bilayer SnSe was studied in r2SCAN+rVV10 (remark: this method failed a lab check: normal stiffness), where its layer-breathing force constant per unit area (Kz) equals 94.3 GPa/nm.